In4GaAlAs6 (Cm); PET-MAD-S 1.6 (machine-learned potential); volume of the conventional unit cell (24 atoms): 635.2 Å³; volume per atom: 26.47 Å³
willemite-II Si3N4 (I-43d); DFT-r2SCAN; unit cell volume (28 atoms): 267.4 Å³
delafossite LaCuO2 (R-3m); DFT-r2SCAN; cell volume V (hexagonal axes): 217.0 Å³; number of formula units Z: 3
InZnCuLu (F-43m); DFT-r2SCAN; unit-cell volume (16 atoms): 285.8 Å³
BiCs3Se4 (Pnma); r²SCAN+rVV10; volume of the conventional unit cell (Z = 4): 1372 Å³
BiCoPdO6 (P-31c); r²SCAN+U; unit cell volume: 197.1 Å³; number of formula units Z: 2; volume per atom: 10.95 Å³
Sr2(BN2)(N3) (R-3m); DFT-PBEsol; conventional cell volume (hexagonal axes, Z = 3): 426.5 Å³; volume per atom: 17.77 Å³
HgCuRb2Br6 (P21/c); r²SCAN+U+rVV10; unit cell volume: 627.8 Å³; number of formula units Z: 2; volume per atom: 31.39 Å³